First-principles data

When hexagonal BN (0001) on top of bcc W (111) is calculated with r2SCAN+rVV10 (remark: this method missed its lab check), the out-of-plane static dielectric constant of the film material (bulk value) is 3.34 and the ion-clamped dielectric constant of the film's bulk crystal perpendicular to the film plane is 2.77. We ran r2SCAN+rVV10 on cubic HfO2 (110) on top of Ni (110) (remark: this method missed its lab check) and found that its out-of-plane static dielectric constant of the film material (bulk value) is 31.9 and its ion-clamped dielectric constant of the film's bulk crystal perpendicular to the film plane is 4.93.